Formula & Space group & Theory & Computed band gap with spin-orbit coupling [eV] \\
\hline
AuSn3As (gold tin arsenide) & C2/m, monoclinic & HSE06 & 0.00 \\
intermetallic Y5Ga2Sn2 & Cmce, orthorhombic & r2SCAN & 0.00 \\
intermetallic Rh4Pt3Cu & C2/m, monoclinic & r2SCAN & 0.00 \\